Simulation summary

barium zinc oxide (BaZn₂O₃) (Immm, No. 71), Al substitutional on Zn (Al(Zn)) by DD-RSH-CAM -> (+/0) defect level above the top of the valence band 4.41 eV, (+/0) defect level below the bottom of the conduction band 0.00 eV
ZnTe (F-43m), Zn on Te's site by r²SCAN+rVV10 with HSE06 band edges -> (2+/+) defect level above the top of the valence band 0.63 eV, (2+/+) defect level below the bottom of the conduction band 1.69 eV, (+/0) defect level above the top of the valence band 1.08 eV, (+/0) defect level below the bottom of the conduction band 1.24 eV, (0/-) defect level above the top of the valence band 1.09 eV, (0/-) defect level below the bottom of the conduction band 1.23 eV
copper zinc aluminum selenide (CuZn₂AlSe₄) (I4̄2m, No. 121), N substitutional on Se (N(Se)) by DD-RSH-CAM (remark: further charges may be stable) -> (0/-) defect level above the top of the valence band 1.46 eV, (0/-) defect level below the bottom of the conduction band 1.53 eV
LaSbO4 (P21/c), interstitial H by DD-RSH-CAM -> (+/-) defect level above the top of the valence band 5.12 eV, (+/-) defect level below the bottom of the conduction band 1.44 eV
4H-SiC (P6₃mc, No. 186), Cl substitutional on C next to a N substitutional on C (Cl(C)–N(C)) by r²SCAN -> (3+/2+) defect level above the top of the valence band 1.04 eV, (2+/+) defect level above the top of the valence band 1.81 eV, (+/0) defect level above the top of the valence band 2.11 eV, (0/-) defect level above the top of the valence band 2.59 eV
FeSi₄As₄ (P1, No. 1), Te substitutional on As (Te(As)), Wyckoff site 1a, x = 0.33, y = 0.23, z = 0.77 by DD-RSH-CAM -> (+/0) defect level above the top of the valence band 1.30 eV, (+/0) defect level below the bottom of the conduction band 0.03 eV
Sr₇GeN₆ (Pbcn, No. 60), Cr substitutional on Ge (Cr(Ge)) by r²SCAN with HSE06 band edges (remark: further charges may be stable) -> (2+/+) defect level above the top of the valence band 1.37 eV, (2+/+) defect level below the bottom of the conduction band 0.78 eV
amorphous GeO2, Ir on Ge's site, mean over sites by r²SCAN (remark: the same calculation in HSE06 failed its lab check; a learned potential made the glass) -> (+/0) defect level above the top of the valence band 1.49 eV, (0/-) defect level above the top of the valence band 2.99 eV, (-/2-) defect level above the top of the valence band 3.69 eV
potassium gold selenide (KAuSe) (Cmcm, No. 63), As substitutional on Se (As(Se)) by r²SCAN+rVV10 with HSE06 band edges -> (+/0) defect level above the top of the valence band 0.04 eV, (+/0) defect level below the bottom of the conduction band 2.70 eV, (0/-) defect level above the top of the valence band 1.40 eV, (0/-) defect level below the bottom of the conduction band 1.34 eV
HfSnS3 (Pnma), N on S's site, site 4c at 0.01 0.25 0.89 by HSE06 -> (0/-) defect level above the top of the valence band 0.02 eV, (0/-) defect level below the bottom of the conduction band 1.65 eV
amorphous SiO2, Se on O's site, mean over sites by HSE06 (remark: this method failed its lab check; a learned potential made the glass; HSE06 spreads holes too much in silica) -> (2+/+) defect level above the top of the valence band 0.49 eV, (2+/+) defect level below the bottom of the conduction band 7.01 eV, (+/0) defect level above the top of the valence band 1.93 eV, (+/0) defect level below the bottom of the conduction band 5.56 eV
Y2ZnS4 (Pnma), S on Zn's site by r²SCAN with HSE06 band edges -> (-/2-) defect level above the top of the valence band 1.43 eV, (-/2-) defect level below the bottom of the conduction band 1.95 eV